Compound  Space group  Case  Functional  Remark  Result
Mg<sub>2</sub>NiCr<sub>3</sub>S<sub>8</sub>  R-3m  -  DFT (r2SCAN)  -  plasma frequency 0.98 eV; rms Fermi velocity 2.10 ×10⁵ m/s; resistivity times mean free path 118 ×10⁻¹⁶ Ω m²; lowest plasma frequency 0.83 eV; highest plasma frequency 1.21 eV; resistivity times mean free path along best axis 78.1 ×10⁻¹⁶ Ω m²
Pd<sub>2</sub>Pt<sub>8</sub>Sb  C2/m  -  DFT (r2SCAN)  -  mean interband ε2 from 800 to 2500 nm 73
TaMo2S6  Cmcm  -  DFT (r2SCAN)  -  logarithmic mean energy of the phonons that couple 21.9 meV; London penetration depth without defects in r2SCAN 106 nm; coherence length without defects in r2SCAN 322 nm; spread of the superconducting gap over the Fermi surface in r2SCAN 47 %; product of λ and the phonons' mean square energy in r2SCAN 310 meV²
ScAl<sub>3</sub>  I4/mmm  -  DFT (r2SCAN)  -  field gradient Vzz (Sc) -0.67 ×10²¹ V/m²; field gradient's asymmetry (Sc) 0.00; quadrupole coupling size (Sc) 3.55 MHz; highest NQR line (Sc) 0.761 MHz
Sr<sub>2</sub>Sn<sub>3</sub>  P4/mbm  -  DFT (r2SCAN)  -  interband ε2 (3 eV) 13; interband ε2 (5 eV) 5.5
BaP<sub>3</sub>  C2/m  -  AFQMC on cohesion (with the RPA's size correction)  -  cohesive energy by AFQMC 3.91 eV per atom; share of the cohesive energy that comes from correlation 50.5 %
Ba2B6O9(OH)4  P21  -  DFT (r2SCAN)  -  mean Bader charge (Ba) 1.69 e; mean Bader charge (H) 0.61 e; mean Bader charge (B) 2.43 e; mean Bader charge (O) -1.57 e
LaTa<sub>4</sub>O<sub>12</sub>  Im-3m  -  DFT (r2SCAN)  -  mean Bader charge (La) 2.20 e; mean Bader charge (Ta) 3.09 e; mean Bader charge (O) -1.21 e
Ca4YO(BO3)3  Cm  -  DFT (r2SCAN)  -  largest longitudinal e 0.86 C/m²; largest longitudinal d 7.0 pC/N; largest shear d 12.5 pC/N; size of hydrostatic d 2.7 pC/N; largest longitudinal g 68.0 mV m/N; largest thickness coupling k2 4.0 %
HfTiB4  Immm  -  DFT (r2SCAN)  -  permittivity at 633 nm (ε1) 1.2; permittivity at 633 nm (ε2) 22
NbCo<sub>2</sub>B<sub>2</sub>  Fmmm  -  DFT (PBEsol)  -  volume 9.4 Å³ per atom
Pu<sub>2</sub>Pt<sub>4</sub>GaSi<sub>3</sub>  P-4m2  -  DFT (r2SCAN)  -  electrons per atom (filled shells, Pu 6d) 2.5; band centre from the Fermi level (filled shells, Pu 6d) -3.57 eV; electrons per atom (filled shells, Pu 5f) 5.3; band centre from the Fermi level (filled shells, Pu 5f) -1.10 eV; electrons per atom (filled shells, Pt 5d) 8.9; band centre from the Fermi level (filled shells, Pt 5d) -4.27 eV
NpSi2  I41/amd  -  DFT (r2SCAN)  -  permittivity at 633 nm (ε1) -2.4; permittivity at 633 nm (ε2) 21
SrCu<sub>3</sub>Ru<sub>4</sub>O<sub>12</sub> (110) surface  Im-3  outermost layer 2 O, subsurface Cu<sub>2</sub>Ru<sub>2</sub>O<sub>2</sub>  DFT (r2SCAN)  -  work function 5.16 eV
KNaCo<sub>2</sub>Cl<sub>6</sub>  C2/c  -  r2SCAN+U+rVV10  -  quadrupole coupling size (Na) 2.73 MHz; highest NQR line (Na) 1.37 MHz; field gradient Vzz (Co) -1.15 ×10²¹ V/m²; field gradient's asymmetry (Co) 0.67; quadrupole coupling size (Co) 11.6 MHz; highest NQR line (Co) 2.37 MHz
Mn<sub>3</sub>Am<sub>2</sub>Sb<sub>4</sub>S<sub>12</sub>  C2/m  -  DFT (r2SCAN)  -  mean Bader basin volume (Mn) 11.3 Å³; mean Bader basin volume (Am) 20.4 Å³; mean Bader basin volume (Sb) 21.9 Å³; mean Bader basin volume (S) 25.0 Å³
SrGe2P2  P42mc  As on P's site, in the growth that favours it most  r2SCAN with HSE06 band edges  -  formation energy with Fermi level in mid gap 0.07 eV
amorphous Si-Al-O (cation ratio Si:Al = 61:39)  -  -  DFT (r2SCAN)  a learned potential made the glass  static dielectric constant 5.025
AgMnIO6  P312  -  DFT (r2SCAN)  -  field gradient Vzz (I) 3.16 ×10²¹ V/m²; field gradient's asymmetry (I) 0.07; quadrupole coupling size (I) 52.6 MHz; highest NQR line (I) 15.8 MHz; field gradient Vzz (O) 12.0 ×10²¹ V/m²; field gradient's asymmetry (O) 0.89
Sc<sub>3</sub>ZrCu<sub>8</sub>  P3m1  -  DFT (r2SCAN)  -  interband ε2 (0.5 eV) 99; interband ε2 (0.75 eV) 62; interband ε2 (1 eV) 46; interband ε2 (1.25 eV) 34; interband ε2 (1.5 eV) 23; interband ε2 (2 eV) 15
CF5NS2  P-1  at 2 GPa  HSE06+D3(BJ)  -  lowest optical phonon at the zone centre (negative if imaginary) 44.79 cm⁻¹
C4H5ErN2O7S  P2_1/c, monoclinic  -  r2SCAN+rVV10  4f levels left out  theoretical least direct gap 3.94 eV
K3BAs2  C2/c  Ba on K's site, site 8f at 0.2 0.45 0.98, in the growth that favours it most  r2SCAN+rVV10 with HSE06 band edges  further charges may be stable  formation energy with Fermi level in mid gap 1.56 eV
RbCuIrBr6  C2  -  r2SCAN+rVV10  -  quadrupole coupling size (Cu) 86.8 MHz; highest NQR line (Cu) 43.4 MHz
Zn4N  Pm-3m  -  vdW-DF-cx  -  volume 13.9 Å³ per atom
Fe<sub>4</sub>Rh<sub>3</sub>Pt<sub>2</sub>  C2/m  -  DFT (r2SCAN)  -  elastic constant (C44) 99.0 GPa; elastic constant (C55) 57.2 GPa; elastic constant (C66) 108 GPa; elastic constant (C15) 38.7 GPa; elastic constant (C25) -23.3 GPa; elastic constant (C35) -28.1 GPa
PtP<sub>2</sub>O<sub>6</sub>  Pmna  S<sub>O</sub>, site 8i at 0.11 0.26 0.83  r2SCAN with HSE06 band edges  -  unpaired electrons (charge +1) 1; unpaired electrons (charge 0) 0.00
SrPdZn  Pnma  -  DFT (r2SCAN)  -  percent change of axes for 1 percent of volume (a) 0.45; percent change of axes for 1 percent of volume (b) 0.25; percent change of axes for 1 percent of volume (c) 0.30
TmWC<sub>2</sub>  Pnma  -  DFT (r2SCAN)  -  shear modulus 130 GPa; Young's modulus 326 GPa; Poisson ratio 0.26; density 12.4 g/cm³; hydrostatic bulk modulus 224 GPa; universal anisotropy index 0.06
CaTiN2  Pmmn  (100) surface, 3.6 Å film  HISS  doubtful: it includes the strain energy of another functional's geometry  surface energy 1.22 J/m²
Mg<sub>x</sub>Mn<sub>1−x</sub>CuSb (x = 0.75)  F-43m  statistically disordered mixed crystal  DFT (r2SCAN)  -  mean sizes of spin moments in atomic spheres (Mn) 4.22 μB
Zr<sub>2</sub>Rh<sub>12</sub>Si<sub>7</sub>  P-3  -  DFT (r2SCAN)  -  interband ε2 (0.5 eV) 66; interband ε2 (0.75 eV) 63; interband ε2 (1 eV) 49; interband ε2 (1.25 eV) 38; interband ε2 (1.5 eV) 34; interband ε2 (2 eV) 25